Compound; Space group; Functional; Unit-cell volume [Å³]; Number of formula units Z; Volume per atom [Å³]
Pb2SeTe; P3m1, No. 156; LAK; 172.0; 1; 43.00